Simulation summary

Compound & Symmetry & Functional & Total spin moment [μB per formula unit] \\
\hline
BaHgSe2 & Cmc21 & r2SCAN meta-GGA & 0.00 \\